Calculated properties

rhombohedral NbZrC2 (No. 166)
functional: PBE
unit-cell volume (hexagonal axes, Z = 3): 146.0 Å³

rhombohedral SnMg6SSe6 (No. 160)
functional: SevenNet-0 (machine-learned potential)
cell volume V (hexagonal axes, Z = 3): 901.0 Å³

orthorhombic ordered Sn0.25Si0.75 (No. 59)
functional: SCAN+rVV10
cell volume: 184.9 Å³
number of atoms in the cell: 8
volume per atom: 23.11 Å³

rutile SnO2 (P42/mnm)
functional: r²SCAN+rVV10
unit cell volume (Z = 2): 72.00 Å³

ThCr2Si2-type Rh2BaAs2
functional: r2SCAN
volume of the unit cell: 214.0 Å³
number of formula units Z: 2
volume per atom: 21.40 Å³

Li4Co3OF11 (P1)
functional: r²SCAN+U
unit-cell volume (19 atoms): 193.6 Å³

CuAg2NbS3Te (Cc)
functional: PBEsol
cell volume V (Z = 4): 791.5 Å³
volume per atom: 24.74 Å³

ReO3-type TiF3
functional: MACE-MPA-0 (machine-learned potential)
cell volume V: 62.09 Å³
number of formula units Z: 1

hexagonal K4GeCS6 (No. 189)
functional: PET-MAD-S 1.6 (machine-learned potential)
cell volume V: 337.2 Å³
number of formula units Z: 1

NbP (I41md)
functional: PET-MAD-S 1.6 (machine-learned potential)
unit cell volume: 127.9 Å³
number of atoms in the cell: 8

SiC (Pmma)
functional: r²SCAN+D4
volume of the conventional unit cell: 42.17 Å³
number of atoms in the cell: 4

ScMnSi (P-62m)
functional: r2SCAN
unit-cell volume: 148.1 Å³
number of formula units Z: 3

InSb
functional: PBE
unit cell volume: 292.2 Å³
number of atoms in the cell: 8

monoclinic GaIn3As3Sb (No. 8)
functional: r2SCAN
unit cell volume (16 atoms): 458.1 Å³

ZrTi2S5Se (P3m1)
functional: r²SCAN+D3(BJ)
conventional cell volume (9 atoms): 187.0 Å³

orthorhombic MnSrSbAs (No. 44)
functional: r2SCAN
cell volume (Z = 4): 413.0 Å³